Computed values

Formula, Symmetry, System, Theory, Result
Mg₇MnSc₁₆O₃₂(100), "P4̄3m, No. 215", -, r2SCAN, surface energy γ 1.31 J m⁻²
Sr₂NiPdAs₄, "Amm2, No. 38", -, r2SCAN, bulk modulus 77 GPa
Ca₃Mg₅Ag, "P6̄2m, No. 189", -, r2SCAN, Ca-site Vzz -0.11 ×10²¹ V/m²; asymmetry parameter η of the Ca EFG tensor 0.25; modulus of the calcium nuclear quadrupole coupling e²Qq/h 0.113 MHz; frequency of the uppermost Ca NQR line 0.024 MHz; Ag-site Vzz -2.77 ×10²¹ V/m²; asymmetry parameter η of the Ag EFG tensor 0.00
La₂Ir₅Zn₅, "Pmmm, No. 47", -, r2SCAN, real part of the dielectric function at 633 nm -8.4; ε″(633 nm) 19
Cd₂ZnTe₃, "Cc, No. 9", v_Zn, r²SCAN+rVV10 with HSE06 band edges, E(-2/0) - E_VBM 0.35 eV; E_CBM - E(-2/0) 1.41 eV
VCrRhPt, I-4m2, -, r2SCAN, abs(m_spin) on V (SOC) 1.24 Bohr magnetons; abs(m_spin) on Cr (SOC) 2.81 Bohr magnetons
Y2RuGe2, C2/m, -, r2SCAN, elastic shear modulus 59 GPa; Young's modulus of elasticity 148 GPa
YMg₂Co, "Cmcm, No. 63", -, r2SCAN, Co-site Vzz -2.65 ×10²¹ V/m²; asymmetry parameter η of the Co EFG tensor 0.20; modulus of the cobalt nuclear quadrupole coupling e²Qq/h 26.9 MHz; frequency of the uppermost Co NQR line 5.74 MHz
NiGaSn₂O₆, "R3, No. 146", -, PBEsol+DMFT, largest persistent d-electron local moment in the paramagnet 1.925 Bohr magnetons; maximum short-time (τ = 0) d-shell moment 1.951 Bohr magnetons
Ni4CuSb, C2/m, -, r2SCAN, elastic shear modulus 63.3 GPa; Young's modulus of elasticity 171 GPa; lateral contraction ratio ν 0.35; D_calc 9.65 g cm⁻³; K 187 GPa; universal anisotropic index 0.79
K₂CeMnO₄, "P2/m, No. 10", -, r²SCAN+U, elastic shear modulus 40 GPa; Young's modulus of elasticity 102 GPa
beta-CaAlF₅, -, electron transport, HSE06+SOC, max. power factor/τ (T = 300 K) 3.1 ×10¹⁰ W/(m K² s); max. power factor/τ (T = 600 K) 8.9 ×10¹⁰ W/(m K² s); max. power factor/τ (T = 900 K) 17 ×10¹⁰ W/(m K² s)
Zr₂MnRh, "P4/mmm, No. 123", -, r2SCAN, Zr 4d partial density of states at the Fermi level per eV per Zr atom 0.79; Mn 3d partial density of states at the Fermi level per eV per Mn atom 1.03; Rh 4d partial density of states at the Fermi level per eV per Rh atom 0.43
caoxite (CaC₂O₄·3H₂O), -, -, r²SCAN+rVV10 and r²SCAN, vibrational frequency with the highest IR intensity 3216 cm^-1; maximum IR mode intensity 2468 km/mol; combined IR intensity of all vibrational modes 13639 km/mol; highest infrared-active longitudinal optical mode frequency 3632 cm^-1
Y₂PdPb, "P2₁/m, No. 11", -, r2SCAN, mean atomic volume 25.8 Å³ per atom
La₂Pd₂O₅, "P4₂/m, No. 84", -, r2SCAN, Fröhlich polaron constant α of conduction electrons 2.12; polaron binding energy for electrons 94 meV; electron polaron mass 2.0 mₑ; average LO phonon energy 43 meV